Calculated properties

LiTiCo6C2 [#123] was studied in r2SCAN (remark: another spin order may be lower), where its net magnetic moment equals 5.85 μB/formula unit.